- K2Ag (space group P6/mmm): r2SCAN meta-GGA K-site Vzz -0.58 ×10²¹ V/m², K quadrupolar asymmetry parameter ηQ 0.00, modulus of the potassium nuclear quadrupole coupling e²Qq/h 0.839 MHz, frequency of the uppermost K NQR line 0.419 MHz, Ag-site Vzz 0.30 ×10²¹ V/m², Ag quadrupolar asymmetry parameter ηQ 0.00